DFT results

We ran DFT (r2SCAN) on monoclinic Ba₃Rh₄Zn₂ (C2/m) and found that its interband ε2 (3 eV) is 14 and its interband ε2 (5 eV) is 3.5.
When tetragonal SrY₂Ir₂ (I4/mmm) is calculated with DFT (r2SCAN), the colour CIELAB (L*) is 74, the colour CIELAB (a*) is 1, the colour CIELAB (b*) is 7 and the colour CIELAB (C*) is 7.
We ran DFT-PBEsol on Sc substituting for Mo (6-fold site) in Mo3B2 (P4/mbm) (1 in 18) and found that its density of states within about 0.4 eV of the Fermi level is 0.494 states/eV per atom.
We ran DFT (r2SCAN) on orthorhombic aluminium oxide (Cmc2₁) (+1% biaxial strain in the (001) plane) and found that its lowest optical phonon at the zone centre (negative if imaginary) is 170.5 cm⁻¹, its mean lattice thermal conductivity at 300 K is 37.30 W/(m K) and its mean lattice thermal conductivity at 300 K with a single isotope of each element is 37.37 W/(m K). In the lab, unstrained Al2O3 (phase not stated) shows a thermal conductivity of 40 W/(m K) (single crystal, 300 K).
When NbCl4 (I4/mmm) is calculated with r²SCAN+rVV10, the net magnetic moment is 0.00 μB per atom.
We ran r²SCAN+rVV10 on rhombohedral potassium lanthanum sulfide (R3̄m) and found that its electron density of states mass is 1.6 m_e, its effective density of conduction states at 300 K is 5.2e+19 per cm³, its distance to the next conduction band is 1.15 eV, its hole mass is 1.8 m_e, its hole density of states mass is 3.1 m_e and its effective density of valence states at 300 K is 1.4e+20 per cm³.
When rhombohedral Tl₂CdGeBr₆ (R3) is calculated with r²SCAN+rVV10, the energy above hull is 53 meV/atom, the cohesive energy is 2.74 eV/atom, the density is 5.70 g/cm³ and the formation energy with spin-orbit coupling is -0.799 eV/atom.
We ran r²SCAN+rVV10 with HSE06 band edges on Rh(001) bonded to LiTaO₃(101̄0) and found that its electron barrier is 1.79 eV.
We ran DFT (LDA) on Hf2MnCo3 (R-3m) (-1% biaxial strain in the (0001) plane) (remark: doubtful) and found that its magnetocrystalline anisotropy (positive for an easy axis) is -0.170 meV/atom, its magnetocrystalline anisotropy per volume (positive for an easy axis) is -2.162 MJ/m³, its orbital moment of the most magnetic element is -0.006 μB, its energy relative to the unstrained cell is 2.900 meV/atom and its mean in-plane stress, positive in tension is -3.656 GPa.
We ran DFT (r2SCAN) on monoclinic La₂TiN₃ (C2/c) and found that its electrons per atom (filled shells, N 2p) is 4.0 and its band centre from the Fermi level (filled shells, N 2p) is -3.74 eV.
We ran DFT (r2SCAN) on catamarcaite (Cu₆GeWS₈) (at 600 K) and found that its frequency below which heat is carried (50%) is 32 cm-1 and its frequency below which heat is carried (90%) is 52 cm-1.
When triclinic C₂₀H₂₈N₈Na₂NiO₆(1 0 1) (P1̄) (top layer 2 H, then C₂NH₂ (out of C₄ONH₅), NH₂, C, H, C, NH₂, C₂OH₃ (out of C₄ONH₅), C₂N, C₂OH and O, from the bulk band edges) is calculated with hybrid DFT (HSE06), the surface electron affinity is 1.35 eV.
We ran hybrid DFT (HSE06) on Zr5TiSn2 (I4/mmm) (remark: without LO-TO splitting) and found that its highest zone-center phonon frequency is 199 cm⁻¹.
When orthorhombic HfTiTa₂B₄ (Pmm2) is calculated with DFT (r2SCAN), the states at the Fermi level is 0.41 per eV per atom.
When tetragonal CaRh₂Ge₂ (I4/mmm) is calculated with r²SCAN+SOC (remark: The undoped crystal's own electrons and holes change the coefficient by 10 μV/K or more up to 10²¹ per cm³ at 300 K, up to 10²¹ at 600 K and up to 10²¹ at 900 K, and the second set's often at heavier doping and lower temperature too. Those values hang on the overlap, and on giving electrons and holes the same relaxation time. HSE06 gives these bands no gap), the undoped carriers of each sign (300 K) is 5.1e+21 per cm³, the undoped carriers of each sign (600 K) is 5.2e+21 per cm³ and the undoped carriers of each sign (900 K) is 5.2e+21 per cm³.
We ran DFT (r2SCAN) on zircon-type PbThV₂O₈ (I4̄m2) and found that its volume is 15.0 Å³ per atom.
We ran LDA (VWN) on cubic V₆AlSn (Pm3̄) and found that its theoretical band gap is 0.00 eV.
We ran hybrid DFT (HSE06) on InGa4AlP6 (P3m1) and found that its theoretical smallest direct gap is 2.129 eV, its hole mass (harmonic mean over directions) is 0.328 m_e, its shear modulus (Hill average) is 51.02 GPa, its Young's modulus (Hill average) is 127.3 GPa, its elastic constant C11 is 159.4 GPa and its elastic constant C12 is 49.18 GPa.
We ran r²SCAN+rVV10 on rhombohedral As(0001)/tetragonal Ti₄O₅(101) and found that its work of separation is 2.50 J/m², its shortest distance across is 2.48 Å and its contact potential is 1.23 eV.
We ran r²SCAN+U on Cr2VO6 (Pbcn) and found that its volume is 9.5 Å³ per atom.
We ran optB88-vdW on monoclinic SnCdS₂ (C2) and found that its theoretical smallest direct gap is 1.320 eV.
We ran hybrid DFT (HSE06) on tetragonal RbZnAs (P4/nmm) and found that its theoretical smallest direct gap is 0.674 eV.
When Mn2CoZn (F-43m) is calculated with TASK, the net magnetic moment is 2.08 μB per atom.
We ran r²SCAN+SOC on rhombohedral GaAlO₂ (R3̄m) (remark: The undoped crystal's own electrons and holes change the coefficient by 10 μV/K or more up to 10¹⁹ per cm³ at 300 K, up to 10²⁰ at 600 K and up to 10²⁰ at 900 K, and the second set's often at heavier doping and lower temperature too. Those values hang on the overlap, and on giving electrons and holes the same relaxation time. r2SCAN can close a real gap. HSE06 gives these bands a gap of 0.08 eV) and found that its undoped conductivity over relaxation time (300 K) is 11 ×10¹⁸ per Ω m s, its undoped conductivity over relaxation time (600 K) is 20 ×10¹⁸ per Ω m s and its undoped conductivity over relaxation time (900 K) is 28 ×10¹⁸ per Ω m s.
When C10H11BrN4 (P-1) is calculated with r²SCAN+rVV10, the bulk modulus is 13 GPa.
We ran r²SCAN+U on triclinic In₂CrF₆ (P1̄) (at 300 K) and found that its frequency below which heat is carried (50%) is 47 cm-1 and its frequency below which heat is carried (90%) is 232 cm-1.
We ran r²SCAN+U on triclinic AgCrF₆ (P1̄) and found that its hole mass (at 5° from the normal to the ac plane) is 4.3 m_e, its hole mass (at 6° from a) is 6.5 m_e and its hole mass (at 5° from c) is 8.6 m_e.
When Cs5TcO4Cl2 (Amm2) is calculated with r²SCAN+rVV10 shifted to the HSE06 gap, the refractive index at long wavelengths is 1.74, the electronic permittivity is 3.03, the refractive index at 589 nm is 1.78, the birefringence at long wavelengths is 0.029, the birefringence at 589 nm is 0.036 and the Abbe number is 16.
We ran SCAN0 on orthorhombic Ga₅AlP₄Sb₂ (Pmm2) and found that its theoretical smallest direct gap is 1.790 eV.
We ran RPBE on tetragonal Zr₅TcZn₄(0 0 1) (P4/mmm) and found that its adsorption energy of O by RPBE is -2.10 eV, its adsorption energy of CO by RPBE is -2.73 eV and its adsorption energy of O less that of CO by RPBE is 0.64 eV.
We ran HISS on tetragonal AgSn₅Sb₄(1 0 0) (I4/mmm) (6.0 Å film) and found that its work function is 4.40 eV.
We ran DFT (r2SCAN) on orthorhombic lithium hydroxychloride (Pnma) and found that its r2SCAN gap without the coupling is 5.86 eV.